Calculated properties

According to PBEsol, Ta2NbSb (space group #40) has a volume of the unit cell of 287.5 Å³, a number of atoms in the cell of 16 and a volume per atom of 17.97 Å³.
At the PBE+U level, Ag4V3CoO8 (space group #12) shows a unit cell volume (32 atoms) of 412.5 Å³ and a volume per atom of 12.89 Å³.
At the PBEsol level, MgInGaTe2S2 (space group #1) shows a cell volume V of 194.8 Å³, a number of atoms in the cell of 7 and a volume per atom of 27.83 Å³.
According to LDA, Na6CTe (space group #187) has a unit cell volume of 189.8 Å³ and a number of atoms in the cell of 8.
At the r2SCAN level, Sc5Al3O12 (space group Ia-3d) shows a conventional cell volume (160 atoms) of 1726 Å³ and a volume per atom of 10.79 Å³.
At the PET-OMat-S (machine-learned potential) level, NiPdGeSi (space group #6) shows a conventional cell volume of 115.5 Å³ and a number of atoms in the cell of 8.
At the r2SCAN level, CsBaF3 (space group #15) shows a unit-cell volume (40 atoms) of 989.6 Å³.
According to HSE06, CdGaBO4 (space group Pnma) has a conventional cell volume of 291.5 Å³ and a number of formula units Z of 4.
At the vdW-DF2 level, AgIr2Sn2 (space group #164) shows a unit cell volume (Z = 1) of 109.5 Å³.
According to PBEsol, GaAlO3 (space group #155) has a cell volume V (hexagonal axes, Z = 6) of 274.8 Å³.
At the r2SCAN level, ZrPdSb (space group #62) shows a cell volume of 236.5 Å³ and a number of atoms in the cell of 12.
At the r2SCAN+rVV10 level, BaBeAlI7 (space group #1) shows a unit-cell volume (10 atoms) of 417.8 Å³.
At the r2SCAN level, ordered Sr0.5Ca0.5NiH3 (space group #123) shows a cell volume of 91.70 Å³, a number of atoms in the cell of 10 and a volume per atom of 9.170 Å³.
According to EAM (force field), L12 Fe3Pt (space group #221) has a unit-cell volume of 47.73 Å³ and a number of atoms in the cell of 4.
At the r2SCAN level, Nowotny–Juza LiZnP shows a cell volume V of 185.7 Å³ and a number of atoms in the cell of 12.
At the r2SCAN+rVV10 level, BiSbF (space group #12) shows a unit cell volume (144 atoms) of 3551 Å³.
At the r2SCAN level, MoCr5 (space group #65) shows a unit cell volume (Z = 2) of 144.5 Å³.
According to r2SCAN, ZrNbCu2Sn4 (space group Cm) has a cell volume of 928.5 Å³ and a number of atoms in the cell of 48.
At the PBEsol level, Ca2Ni3As (space group #166) shows a volume of the conventional unit cell (hexagonal axes) of 279.2 Å³ and a number of atoms in the cell of 18.
At the PET-OMAD-S (machine-learned potential) level, ordered Ga0.5Al0.5As (space group #156) shows a unit cell volume of 91.32 Å³ and a number of atoms in the cell of 4.
According to r2SCAN+rVV10, CrTe3Se8 (space group #164) has a cell volume V (12 atoms) of 309.1 Å³ and a volume per atom of 25.76 Å³.
At the PET-MAD-S 1.6+D3(BJ) (machine-learned potential) level, FeGa3 (space group #136) shows a volume of the unit cell of 245.0 Å³ and a number of formula units Z of 4.
According to r2SCAN, HfTa4Sb4 (space group #87) has a cell volume V (Z = 2) of 387.3 Å³.
According to OFR2, LiAu5Al (space group #123) has a unit cell volume (7 atoms) of 118.5 Å³ and a volume per atom of 16.93 Å³.